DFT results

## SrHfO3 (strontium hafnate) (space group C2/m)
r²SCAN results
softest optical mode frequency at q = 0 (negative if unstable): 93.25 cm-1
direction-averaged optical dielectric constant: 3.643
direction-averaged n(0): 1.909

## Ga4NP2As (space group I-42m), under +1.8% shear between [110] and [001]
PET-OMAD-S+D3(BJ) (machine-learned potential) results
softest optical mode frequency at q = 0 (negative if unstable): 86.90 cm-1

## Ga3V2Ti (space group Cmmm), ε_[010] = -1.2%, uniaxial
HSE06 results
softest optical mode frequency at q = 0 (negative if unstable): 175.9 cm-1

## CdSbP (space group C2)
PET-OMat-S (machine-learned potential) results
softest optical mode frequency at q = 0 (negative if unstable): 45.87 cm-1

## Fr2LuAgBr6 (space group Fm-3m), -0.75% uniaxial strain along [110]
GGA-PBEsol results
softest optical mode frequency at q = 0 (negative if unstable): 18.92 cm-1
direction-averaged optical dielectric constant: 3.930
direction-averaged n(0): 1.982

## OsThH6 (space group R-3m), 6 GPa
HSE06 results
softest optical mode frequency at q = 0 (negative if unstable): 78.58 cm-1

## La5YAu4Cd2 (space group I4mm)
GGA-PBEsol results
softest optical mode frequency at q = 0 (negative if unstable): 15.82 cm-1

## InAgSiS4 (space group I-4)
GGA-PBEsol results
softest optical mode frequency at q = 0 (negative if unstable): 55.52 cm-1
direction-averaged optical dielectric constant: 6.767
directionally averaged lattice thermal conductivity κ_L at 300 K: 3.202 W m-1 K-1
basal-plane (⊥ c) lattice thermal conductivity at T = 300 K: 3.280 W m-1 K-1
lattice thermal conductivity parallel to c (300 K): 3.044 W m-1 K-1
mean phonon thermal conductivity κ_ph at 300 K, excluding phonon-isotope scattering: 3.221 W m-1 K-1

## Cs3WO3F3 (space group R3)
r²SCAN results
softest optical mode frequency at q = 0 (negative if unstable): 40.07 cm-1
direction-averaged optical dielectric constant: 2.595
direction-averaged n(0): 1.611
linear birefringence (e-ray index minus o-ray index): -0.056

## PdRb2F5 (space group P4/mmm)
HSE06 results
softest optical mode frequency at q = 0 (negative if unstable): 46.53 cm-1

## YCuP (space group P-6m2)
optPBE-vdW results
softest optical mode frequency at q = 0 (negative if unstable): 126.3 cm-1

## SrCa2LaIr (space group P4/mmm)
HSE06 results
softest optical mode frequency at q = 0 (negative if unstable): 52.58 cm-1

## HgCdZn2S3Se (space group Pm), +2.4% biaxial strain parallel to (001)
HSE06 results
softest optical mode frequency at q = 0 (negative if unstable): 35.05 cm-1

## Al3GaBAs5 (space group R3m), +0.75% biaxial strain parallel to (0001)
GGA-PBEsol results
softest optical mode frequency at q = 0 (negative if unstable): 46.43 cm-1

## GaScN2 (space group Cm), ε_[010] = -1%, uniaxial
GGA-PBEsol results
softest optical mode frequency at q = 0 (negative if unstable): 131.2 cm-1

## Al4CoNiIr2 (space group Cmmm)
GGA-PBEsol results
softest optical mode frequency at q = 0 (negative if unstable): 119.0 cm-1
total EPC strength λ: 0.204
electron mean free path (EMFP) at 300 K: 20.31 nm

## monoclinic Y2O3 (space group C2/m), +0.75% uniaxial strain along [100]
r²SCAN results
softest optical mode frequency at q = 0 (negative if unstable): 92.45 cm-1

## Ga4InP3As2 (space group I-4m2)
PET-MAD-S 1.6 (machine-learned potential) results
softest optical mode frequency at q = 0 (negative if unstable): 52.50 cm-1

## SnBaNa2Cl6 (space group R3), in the Na2SrSnCl6 lattice
r²SCAN results
softest optical mode frequency at q = 0 (negative if unstable): 60.00 cm-1

## Zn3CdCaSe5 (space group Imm2)
MACE-MPA-0 (machine-learned potential) results
softest optical mode frequency at q = 0 (negative if unstable): 23.09 cm-1

## LiYSSe (space group Cmm2)
r²SCAN results
softest optical mode frequency at q = 0 (negative if unstable): 35.76 cm-1

## Al2Ni3Ca (space group P6/mmm)
PET-OMat-S (machine-learned potential) results
softest optical mode frequency at q = 0 (negative if unstable): 40.57 cm-1

## Cu2Ba (space group P6/mmm), in the BaAu2 lattice
HSE06 results
softest optical mode frequency at q = 0 (negative if unstable): 60.41 cm-1

## ZrCu4S4 (space group I-42m)
r2SCAN+D3(BJ) results
softest optical mode frequency at q = 0 (negative if unstable): 59.62 cm-1
direction-averaged optical dielectric constant: 8.223
direction-averaged n(0): 2.868
linear birefringence (e-ray index minus o-ray index): -0.048

## Al2GaFe3 (space group P4/mmm), -3.6% biaxial (001) strain at constant perpendicular cell length
GGA-PBEsol results
softest optical mode frequency at q = 0 (negative if unstable): 176.8 cm-1

## SrBaNI (space group P-3m1)
r²SCAN results
softest optical mode frequency at q = 0 (negative if unstable): 33.18 cm-1
basal-plane (⊥ c) lattice thermal conductivity at T = 300 K: 1.816 W m-1 K-1

## AlGa6N7 (space group I-4m2)
r²SCAN results
softest optical mode frequency at q = 0 (negative if unstable): 101.8 cm-1
directionally averaged lattice thermal conductivity κ_L at 300 K: 116.2 W m-1 K-1
basal-plane (⊥ c) lattice thermal conductivity at T = 300 K: 136.8 W m-1 K-1
mean phonon thermal conductivity κ_ph at 300 K, excluding phonon-isotope scattering: 134.3 W m-1 K-1

## CsCl-type cobalt aluminide, under +1.2% shear between [110] and [001]
r²SCAN results
softest optical mode frequency at q = 0 (negative if unstable): 339.5 cm-1

## BiLi2Rb4Sb (space group Amm2), ε_[001] = -3%, uniaxial
GGA-PBEsol results
softest optical mode frequency at q = 0 (negative if unstable): 41.13 cm-1

## Pd3NbMg2 (space group P4/mmm), +1% biaxial strain parallel to (100)
HSE06 results
softest optical mode frequency at q = 0 (negative if unstable): 80.11 cm-1

## MgLa2SiS6 (space group R-3)
SevenNet-0 (machine-learned potential) results
softest optical mode frequency at q = 0 (negative if unstable): 73.33 cm-1

## SbTeS (space group C2/m)
GGA-PBEsol results
softest optical mode frequency at q = 0 (negative if unstable): 39.02 cm-1